First-principles data

| compound | space group | system | method | result |
|---|---|---|---|---|
| CuHg2GaSe4 | I-42m | (001) surface, ending in half a plane of Hg over 2 Se | r2SCAN+rVV10 | outer atoms move out from slab middle (Hg) -1.28 Å |
| rhombohedral NdCo12B6(10-11) slab | R-3m, No. 166 | top layer half a plane of Nd, then 2 Co | r2SCAN | outer atoms move out from slab middle (Nd) -0.27 Å |
| orthorhombic Pd5Al3(010) slab | Pbam, No. 55 | top layer Pd, then Al | r2SCAN | outer atoms move out from slab middle (Pd) -0.16 Å |
| rock-salt KH(110) slab | - | top layer KH, then KH | r2SCAN | outer atoms move out from slab middle (K) -0.11 Å; outer atoms move out from slab middle (H) -0.16 Å |
| tetragonal ZrGeTe(001) slab | P4/nmm, No. 129 | top layer Te, then Zr | r2SCAN | outer atoms move out from slab middle (Te) 0.01 Å |
| monoclinic Y2Cr2C3(001) slab | C2/m, No. 12 | top layer Y, then C | r2SCAN | outer atoms move out from slab middle (Y) -0.06 Å |
| Ti4O5 | I4/m | (101) surface, ending in O over Ti | r2SCAN | outer atoms move out from slab middle (O) -0.07 Å |
| trigonal CoAs2O6(10-11) slab | P-31m, No. 162 | top layer half a plane of Co, then O | r2SCAN+U | outer atoms move out from slab middle (Co) -0.60 Å |
| tetragonal La4AsS3(101) slab | I4/mmm, No. 139 | top layer half a plane of LaS, then LaS and LaAs | r2SCAN+rVV10 | outer atoms move out from slab middle (S) 0.04 Å; outer atoms move out from slab middle (La) -0.17 Å |
| cubic PtAsP(110) slab | P2_13, No. 198 | top layer As, then Pt2AsP | r2SCAN | outer atoms move out from slab middle (As) -0.01 Å |
| Heusler Pd2ZrAl(110) slab | - | top layer Pd2ZrAl, then Pd2ZrAl | r2SCAN | outer atoms move out from slab middle (Pd) -0.11 Å; outer atoms move out from slab middle (Zr) 0.13 Å; outer atoms move out from slab middle (Al) -0.10 Å |
| triclinic ordered Ga1.5Al0.5O3(010) slab | P-1, No. 2 | top layer 2 O, then GaAlO2 | r2SCAN | outer atoms move out from slab middle (O) -0.03 Å |
| hexagonal Sc6FeAs2(10-10) slab | P-62m, No. 189 | top layer Sc, then As | r2SCAN | outer atoms move out from slab middle (Sc) -0.20 Å |
| CaCoN | P42/mmc | (101) surface, ending in half a plane of Co over Ca | r2SCAN | outer atoms move out from slab middle (Co) -0.41 Å |
| orthorhombic Ru2Si(100) slab | Pnma, No. 62 | top layer Ru, then Ru and Si | r2SCAN | outer atoms move out from slab middle (Ru) -0.38 Å |
| monoclinic Lu2Si2O7(001) slab | P2_1/c, No. 14 | top layer half a plane of O, then Si, O, Lu, O, O, O, Lu, O, Si and 2 O | r2SCAN | outer atoms move out from slab middle (O) -0.10 Å |